Computed values

| Formula | Space group | Functional | Calculated E<sub>gap</sub> [eV] |
|---|---|---|---|
| NaInNpBr6 | P-31c | r2SCAN+U | 1.1 |
| MnSc2Se4 | C2/m | hybrid DFT (HSE06) | 1.7 |
| trigonal Fe<sub>3</sub>Co<sub>4</sub>Si<sub>2</sub> (iron cobalt silicide) | P-3m1, No. 164 | DFT-PBEsol | 0.0 |
| monoclinic LiGaSi<sub>2</sub>O<sub>6</sub> | C2/c, No. 15 | DFT (r2SCAN) | 5.4 |